Calculated properties

With r2SCAN, we obtain for Ni₇Pt [Fm3̄m, no. 225] an average on-site harmonic force constant for nickel of 149 N/m and an average on-site harmonic force constant for platinum of 268 N/m.
Calculations on C₁₂H₁₄N₄S₂ [P1̄, no. 2] with r²SCAN+rVV10 yield an average on-site harmonic force constant for carbon of 771 N/m, an average on-site harmonic force constant for hydrogen of 225 N/m, an average on-site harmonic force constant for nitrogen of 580 N/m and an average on-site harmonic force constant for sulfur of 297 N/m.
Calculations on Sc₃NiSi₃ [C2/m, no. 12] with r2SCAN yield an average on-site harmonic force constant for scandium of 130 N/m, an average on-site harmonic force constant for nickel of 123 N/m and an average on-site harmonic force constant for silicon of 157 N/m.
Calculations on KPO₂NH [R3̄, no. 148] with r2SCAN yield an average on-site harmonic force constant for potassium of 40 N/m, an average on-site harmonic force constant for phosphorus of 973 N/m, an average on-site harmonic force constant for oxygen of 350 N/m, an average on-site harmonic force constant for nitrogen of 581 N/m and an average on-site harmonic force constant for hydrogen of 243 N/m.